Calculated properties

Calculations on Rb₃TlZn₂F₈ in P3̄m1, no. 164 with r²SCAN yield a computed least direct gap of 4.69 eV and a computed band gap with spin-orbit coupling of 4.27 eV.
Calculations on Cs3ScNp2Se6 in C2/m with r2SCAN+rVV10 yield a computed least direct gap of 0.80 eV and a computed band gap with spin-orbit coupling of 0.32 eV.
Calculations on Nb₂NiS₅ in Cmcm, no. 63 with HSE06 yield a computed least direct gap of 0.33 eV, a computed band gap with spin-orbit coupling of 0.33 eV and a computed least direct gap with spin-orbit coupling of 0.33 eV.
With HSE06, we obtain for Ba₂CoO₄ in Pnma, no. 62 a computed least direct gap of 3.19 eV.
Calculations on CrGeRuO6 in P42nm with HSE06 yield a computed least direct gap of 1.27 eV.
Calculations on Sr₂Bi₂Te₅ in P3̄m1, no. 164 with HSE06 yield a computed least direct gap of 1.08 eV and a computed band gap with spin-orbit coupling of 0.10 eV.
Calculations on BaCa2WN4 in Pbca with HSE06 yield a computed least direct gap of 3.66 eV, a computed band gap with spin-orbit coupling of 3.64 eV and a computed least direct gap with spin-orbit coupling of 3.65 eV.
Calculations on Mg₅Ga₆O₁₄ in Pmma, no. 51 with HSE06 yield a computed least direct gap of 3.90 eV and a computed band gap with spin-orbit coupling of 3.89 eV.